Task: estimate the r²SCAN result for K4CO4 (C2/c).
Answer: unit cell volume 560.2 Å³, number of formula units Z 4 and volume per atom 15.56 Å³

Q: What does DFT-LDA give for SnZrSe4 (No. 164)?
A: The volume of the conventional unit cell is 144.3 Å³, the number of formula units Z is 1 and the volume per atom is 24.05 Å³.

Task: estimate the MACE-MPA-0 (machine-learned potential) result for Zn5Ni5CaSr (No. 35).
Answer: unit cell volume (Z = 2) 383.9 Å³

Task: estimate the r²SCAN result for V2Sc5MgLiN8 (No. 160).
Answer: volume of the conventional unit cell (hexagonal axes) 553.9 Å³ and number of formula units Z 3

Q: What does r²SCAN give for ReAl2O6 (No. 162)?
A: The unit-cell volume (Z = 1) is 83.25 Å³ and the volume per atom is 9.250 Å³.

Task: estimate the r²SCAN result for Heusler Pd2LiGe.
Answer: cell volume V (16 atoms) 219.9 Å³

Q: What does r²SCAN give for InZnAgTe3 (No. 20)?
A: The unit-cell volume (24 atoms) is 771.4 Å³ and the volume per atom is 32.14 Å³.

Task: estimate the PET-OMat-S (machine-learned potential) result for Fe4SrBaP3Br3 (No. 38).
Answer: volume of the unit cell 548.4 Å³ and number of atoms in the cell 24

Task: estimate the MACE-MPA-0 (machine-learned potential) result for cubic pyrochlore Ta2Ca2O7.
Answer: volume of the unit cell (Z = 8) 1176 Å³

Task: estimate the GGA-PBEsol result for Li2SbNbO6 (No. 38).
Answer: unit-cell volume 283.9 Å³ and number of atoms in the cell 20

Q: What does r²SCAN give for AlGaMgSeSTe2 (No. 1)?
A: The conventional cell volume is 198.0 Å³, the number of atoms in the cell is 7 and the volume per atom is 28.29 Å³.

Task: estimate the PBE+U result for Cr2TiNa6F18 (No. 150).
Answer: conventional cell volume 388.8 Å³ and number of formula units Z 1

Q: What does GGA-PBEsol give for RhTi (No. 187)?
A: The unit-cell volume is 29.16 Å³ and the number of atoms in the cell is 2.

Task: estimate the r²SCAN+U result for CrAgLiF6 (No. 15).
Answer: unit cell volume (Z = 4) 426.6 Å³

Task: estimate the r²SCAN+rVV10 result for MoNbSe4 (No. 8).
Answer: unit cell volume 254.3 Å³ and number of formula units Z 2

Q: What does rVV10 give for SnZr2S4Te2 (No. 8)?
A: The conventional cell volume is 497.4 Å³ and the number of formula units Z is 2.

Task: estimate the GGA-PBEsol result for ZrRe2 (P63/mmc).
Answer: cell volume V (Z = 4) 204.9 Å³

Q: What does r²SCAN+rVV10 give for Au3In20VSe32 (Cm)?
A: The volume of the conventional unit cell is 3171 Å³ and the number of formula units Z is 2.

Task: estimate the WC result for Ca2MgNP (P4/mmm).
Answer: conventional cell volume 91.99 Å³ and number of atoms in the cell 5

Task: estimate the GGA-PBEsol result for ZrVAl6 (P4/mmm).
Answer: conventional cell volume 126.6 Å³ and number of formula units Z 1

Task: estimate the GGA-PBE result for Ga9FeCa (No. 194).
Answer: volume of the unit cell (22 atoms) 399.5 Å³ and volume per atom 18.16 Å³

Q: What does GGA-PBEsol give for Al5V2Ge5 (No. 63)?
A: The volume of the conventional unit cell is 776.2 Å³ and the number of formula units Z is 4.

Q: What does r²SCAN give for Hg3Hf5N3 (No. 160)?
A: The conventional cell volume (hexagonal axes, Z = 3) is 529.3 Å³.

Task: estimate the r²SCAN result for RuBaSi (No. 129).
Answer: unit cell volume 179.7 Å³ and number of formula units Z 2

Q: What does PET-OMat-S (machine-learned potential) give for Cs3SbAsI9 (No. 156)?
A: The unit-cell volume (14 atoms) is 670.4 Å³.

Q: What does BEEF-vdW give for inverse Heusler CoFe2Si (No. 216)?
A: The conventional cell volume (16 atoms) is 177.8 Å³.

Task: estimate the r²SCAN result for InTlCs2I4 (No. 10).
Answer: conventional cell volume 405.5 Å³, number of formula units Z 1 and volume per atom 50.69 Å³

Q: What does r²SCAN+rVV10 give for In2Ba3S5Cl2 (No. 38)?
A: The unit cell volume is 679.7 Å³, the number of formula units Z is 2 and the volume per atom is 28.32 Å³.

Task: estimate the r²SCAN+rVV10 result for SnBiTe3 (No. 148).
Answer: conventional cell volume (hexagonal axes, Z = 6) 1072 Å³

Task: estimate the r²SCAN+rVV10 result for TiTeI (No. 12).
Answer: cell volume V 362.3 Å³ and number of formula units Z 4

Task: estimate the r²SCAN result for pyrochlore Ta2Sn2O7.
Answer: cell volume V 1201 Å³, number of formula units Z 8 and volume per atom 13.65 Å³

Task: estimate the HSE result for C11b AlCr2 (No. 139).
Answer: unit cell volume 73.19 Å³ and number of atoms in the cell 6